Computed values

Calculations on FeIr5 (space group Cmmm) (+2.4% uniaxial strain along [100]) with r2SCAN yield a distance from iron to the furthest atom in its first coordination sphere of 2.743 Å and an average transverse strain of -0.706 %.